DFT results

Q: What does DFT (r2SCAN) give for parkerite-type Rh3Bi2Se2?
A: The cell volume is 593.6 Å³ and the number of atoms in the cell is 28.

Q: What does MACE-MPA-0 (machine-learned potential) give for Ca3Zn (Pnma)?
A: The cell volume is 542.9 Å³ and the number of atoms in the cell is 16.